{"formula": "Rh4ZnAl3", "sg": "I4/mmm", "xc": "r2SCAN", "energy above hull [meV/atom]": 0.0, "cohesive energy [eV/atom]": 5.29, "states at Fermi level [per eV per atom]": 0.18, "unenhanced Sommerfeld coefficient [mJ/(mol K²)]": 3.36, "density [g/cm³]": 8.78}
{"formula": "Ni3Al", "sg": "I4/mmm", "xc": "PBEsol+DMFT", "electronic heat capacity coefficient γ [mJ/(mol K²)]": 16.260, "measured": "Ni3Al (Cu3Au type, Pm-3m): Sommerfeld coefficient = 26 mJ/(mol K²)"}
{"formula": "Ca3NiIn3Ge2", "sg": "P-62m", "xc": "r2SCAN", "energy above hull [meV/atom]": 48, "cohesive energy [eV/atom]": 3.45, "states at Fermi level [per eV per atom]": 0.25, "unenhanced Sommerfeld coefficient [mJ/(mol K²)]": 5.31, "density [g/cm³]": 5.52}
{"formula": "TiNb3Mn8", "sg": "Cm", "xc": "r2SCAN", "cohesive energy [eV/atom]": 4.19, "states at Fermi level [per eV per atom]": 0.68, "unenhanced Sommerfeld coefficient [mJ/(mol K²)]": 19.2, "density [g/cm³]": 7.29}
{"formula": "Ti3Te2Se", "sg": "R32", "case": "keeping the Zr3Te2Se lattice", "xc": "PBEsol+DMFT", "electronic heat capacity coefficient γ [mJ/(mol K²)]": 4.290}
{"formula": "Al2V2O7", "sg": "C2/c", "xc": "r2SCAN+U", "isochoric heat capacity (50 K) [J/(mol K)]": 22, "isochoric heat capacity (100 K) [J/(mol K)]": 64, "isochoric heat capacity (200 K) [J/(mol K)]": 141, "isochoric heat capacity (298 K) [J/(mol K)]": 189, "isochoric heat capacity (600 K) [J/(mol K)]": 246, "isochoric heat capacity (1000 K) [J/(mol K)]": 263}
{"formula": "Hf2CoN2", "sg": "I4/mmm", "case": "(001) surface, 5.8 Å film", "xc": "PBEsol+DMFT", "electronic heat capacity coefficient γ [mJ/(mol K²)]": 11.955}
{"formula": "ScRhIrAl", "sg": "F-43m", "xc": "r2SCAN", "energy above hull [meV/atom]": 13, "cohesive energy [eV/atom]": 6.18, "states at Fermi level [per eV per atom]": 0.09, "unenhanced Sommerfeld coefficient [mJ/(mol K²)]": 0.84, "density [g/cm³]": 10.26, "formation energy with spin-orbit coupling [eV/atom]": -1.118}